First-principles data

the zinc tin oxide ZnSnO2 (P4mm, tetragonal) was studied in PBE+D3(BJ), where its cell volume (Z = 1) equals 67.07 Å³.
Pt3Se7TeZr (P3m1, trigonal) was studied in r2SCAN+D3(BJ), where its volume of the unit cell (12 atoms) equals 273.4 Å³.
intermetallic CoNiAl2 (P4/mmm, tetragonal) was studied in PET-OMat-S (machine-learned potential), where its unit cell volume equals 47.36 Å³ and its number of formula units Z equals 1.
the potassium thallium uranium oxide KTl3UO5 (Cm, monoclinic) was studied in r²SCAN, where its cell volume equals 393.2 Å³ and its number of atoms in the cell equals 20.